compound & space group & case & functional & result \\
\hline
As$_{3}$Ga$_{4}$InP$_{2}$ & R3m, #160 & at 2 GPa & PBEsol & lowest optical phonon at the zone centre (negative if imaginary) 40.08 cm⁻¹ \\
fergusonite yttrium niobate & - & - & r2SCAN & lowest optical phonon at the zone centre (negative if imaginary) 132.0 cm⁻¹; mean lattice thermal conductivity at 300 K 5.027 W/(m K); mean lattice thermal conductivity at 300 K with a single isotope of each element 5.030 W/(m K) \\
BeTe$_{3}$Zn$_{2}$ & P3m1, #156 & - & PBEsol & lowest optical phonon at the zone centre (negative if imaginary) 39.43 cm⁻¹; mean lattice thermal conductivity at 300 K 17.64 W/(m K); lattice thermal conductivity across the c axis at 300 K 18.50 W/(m K); lattice thermal conductivity along the c axis at 300 K 15.93 W/(m K); mean lattice thermal conductivity at 300 K with a single isotope of each element 18.49 W/(m K) \\
tetragonal silver thiogallate & - & +1.2% uniaxial strain along [110] & r2SCAN & lowest optical phonon at the zone centre (negative if imaginary) 33.95 cm⁻¹ \\